DFT results

| compound | space group | functional | valence-band spin-splitting energy [meV] | SOC-induced conduction-band spin splitting [meV] |
|---|---|---|---|---|
| trigonal FrLu₃F₁₀ | #156 | r2SCAN + spin-orbit coupling | 11 | 0.00 |